Task: estimate the r2SCAN result for NaCsF2 in Cmcm.
Answer: unit cell volume 329.9 Å³ and number of formula units Z 4

Task: estimate the LAK result for Mg2Si in P4/nmm.
Answer: unit cell volume 117.6 Å³ and number of formula units Z 2